Simulation summary

Compound & Symmetry & System & Method & Remark & Defect formation enthalpy with the Fermi energy at midgap [eV] \\
\hline
hexagonal As$_{2}$CaGa$_{2}$ & P6$_{3}$/mmc, No. 194 & N at the As position, under the most favorable growth conditions for the defect & r²SCAN with HSE06 band edges & further charges may be stable & 1.60 \\
β-Li$_{3}$O$_{4}$Ta & - & F at the O position, Wyckoff site 8f, x = 0.2, y = 0.12, z = 0.37, optimal growth conditions for forming this defect & r²SCAN with HSE06 band edges & further charges may be stable & -0.40 \\
sapphire (Al$_{2}$O$_{3}$) & - & C at the O position, under the most favorable growth conditions for the defect & r²SCAN with HSE06 band edges & further charges may be stable & 4.52 \\
chalcopyrite AgGaTe$_{2}$ & - & F at the Te position, under the most favorable growth conditions for the defect & r²SCAN+rVV10 with HSE06 band edges & - & 2.01 \\
monoclinic BiInS$_{2}$Te & P2$_{1}$/m, No. 11 & Sn at the In position, under the most favorable growth conditions for the defect & r²SCAN+rVV10 with HSE06 band edges & - & 0.01 \\
orthorhombic Al$_{4}$CO$_{4}$ & Cmc2$_{1}$, No. 36 & C-on-O antisite, 4a site at x = 0, y = 0.2, z = 0.84, growth conditions giving the lowest defect formation energy & r²SCAN with HSE06 band edges & - & 3.84 \\
cristobalite-type BO$_{4}$P & I-4, No. 82 & Be at the B position, under the most favorable growth conditions for the defect & r²SCAN with HSE06 band edges & further charges may be stable & -0.75 \\
monoclinic GeO$_{6}$Ta$_{2}$ & Cc, No. 9 & As at the Ge position, under the most favorable growth conditions for the defect & r²SCAN with HSE06 band edges & - & 0.77 \\
rhombohedral Bi2Se3 & R-3m & Sn on Bi's site, in the growth that favours it most & r²SCAN+rVV10 with HSE06 band edges & further charges may be stable & 0.24 \\
triclinic Ag$_{3}$Cu$_{3}$P$_{2}$S$_{8}$ & P1, No. 1 & native Ag interstitial, under the most favorable growth conditions for the defect & r²SCAN with HSE06 band edges & further charges may be stable & 1.48 \\
triclinic Ag$_{2}$BaS$_{3}$SeSn & P1, No. 1 & vacancy on the Sn sublattice, under the most favorable growth conditions for the defect & r²SCAN+rVV10 with HSE06 band edges & further charges may be stable & 0.95 \\
tetragonal AgAlHg$_{2}$Te$_{4}$ & I-42m, No. 121 & N at the Te position, under the most favorable growth conditions for the defect & r²SCAN+rVV10 with HSE06 band edges & - & 4.06 \\
orthorhombic GeTe$_{4}$Zr & Cmc2$_{1}$, No. 36 & F at the Te position, 4a site at x = 0, y = 0.22, z = 0.42, growth conditions giving the lowest defect formation energy & r²SCAN+rVV10 with HSE06 band edges & further charges may be stable & 1.41 \\